DFT results

With r2SCAN meta-GGA, we obtain for Au₅Ge₂Sb₂ in C2/m a 5d orbital population per Au atom (occupied states) of 9.6, an occupied Au 5d band center relative to the Fermi level of -4.85 eV, a 4s orbital population per Ge atom (occupied states) of 1.7, an occupied Ge 4s band center relative to the Fermi level of -8.47 eV, a 4p orbital population per Ge atom (occupied states) of 2.7 and an occupied Ge 4p band center relative to the Fermi level of -3.75 eV.

With r2SCAN meta-GGA, we obtain for TiNb₃Ga₂N₂ (titanium niobium gallium nitride) in P3m1 a 3d orbital population per Ti atom (occupied states) of 2.7, an occupied Ti 3d band center relative to the Fermi level of -2.88 eV, a 4d orbital population per Nb atom (occupied states) of 3.9, an occupied Nb 4d band center relative to the Fermi level of -3.13 eV, a 4s orbital population per Ga atom (occupied states) of 1.1 and an occupied Ga 4s band center relative to the Fermi level of -6.69 eV.